DFT results

formula & space group & case & method & remark & result \\
\hline
ScSCl & #59 & - & r2SCAN+rVV10 & - & exfoliation energy 14.4 meV/Å² \\
Y₂Mo₃O₁₂ (yttrium molybdate) & #32 & - & r²SCAN & - & switching barrier upper bound 63.3 meV/atom; polar well depth upper bound 36.0 meV/atom; non-polar reference's energy above the crystal 36.0 meV/atom \\
SrFeF₆ & #2 & - & r2SCAN+U & - & Curie Weiss temperature 6.5 K \\
Ni₇Cu₄Zn & #2 & - & r²SCAN & - & field gradient Vzz (Zn) 1.26 ×10²¹ V/m²; field gradient's asymmetry (Zn) 0.11; quadrupole coupling size (Zn) 3.72 MHz; highest NQR line (Zn) 1.11 MHz \\
InBP₂ & #160 & (112̄0) facet, film thickness 3.6 Å & HISS & doubtful: this k-mesh is coarse for a metal & surface electron affinity 4.08 eV \\
Rb₃Nd₂AcS₆ & #12 & - & r2SCAN+rVV10 & - & mean electron effective mass 0.58 m_e \\
CaSc2O4 & Pnma & Ca and Sc on each other's sites, charge: 0 & r²SCAN & - & energy to exchange two nearby atoms 1.70 eV \\
Ag2Ga3 & Fdd2 & - & r²SCAN & - & volume 18.0 Å³/atom \\
CuBSeS & #9 & - & r²SCAN & - & largest Pockels coefficient 1.01 pm/V; largest n3r 23.3 pm/V; largest n3r over the permittivity along the field 2.46 pm/V \\
La₂OSeF₂ & #166 & - & r²SCAN & - & nearest neighbours (La–O) 2.37 Å; nearest neighbours (La–F) 2.41 Å; nearest neighbours (La–Se) 3.15 Å \\
In₄Si & #10 & - & r²SCAN & - & volume 25.4 Å³/atom \\
β-niobium subcarbide & - & - & r²SCAN & - & resistivity at 300 K of a square wire 8 nm wide in r2SCAN, with any correction for spin-orbit coupling 47.5 μΩ cm; Drude lifetime of the electrons at 300 K in r2SCAN, with any correction for spin-orbit coupling 13.2 fs; phonon-limited resistivity at 77 K by Ziman's formula 4.33 μΩ cm; plasma energy in r2SCAN, with any correction for spin-orbit coupling 3.13 eV; rise of the phonon-limited resistivity with temperature at 300 K in r2SCAN, with any correction for spin-orbit coupling 0.400 % per K; ratio of the highest to the lowest resistivity by direction in r2SCAN, with any correction for spin-orbit coupling 1.41 \\
MgAl₂H₈ (magnesium tetrahydroaluminate) & #164 & CB electrons & r2SCAN + spin-orbit coupling & - & Seebeck coefficient at 600 K (doping 1e+18 per cm³) -636 μV/K; Seebeck coefficient at 600 K (doping 1e+19 per cm³) -438 μV/K; Seebeck coefficient at 600 K (doping 1e+20 per cm³) -243 μV/K; Seebeck coefficient at 600 K (doping 1e+21 per cm³) -84 μV/K \\
Na₃Mn₂Cl₈ & #2 & - & r2SCAN+U+rVV10 & - & density 2.58 g/cm³; energy above competing phases 16 meV/atom; states at Fermi level 0.34 per eV per atom \\
LaMg₁₁Ni & #12 & - & r²SCAN & - & shear modulus 26.9 GPa; Young's modulus 67.1 GPa; Poisson ratio 0.25; density 2.64 g/cm³; hydrostatic bulk modulus 44.4 GPa; universal anisotropy index 0.51 \\
Fm-3m MnSe(100) on P-4m2 AlGaAs2(001) [zincblende (100)] & - & - & r2SCAN+rVV10 with HSE06 band edges & - & valence offset (film less substrate) -0.277 eV; conduction offset (film less substrate) 0.171 eV \\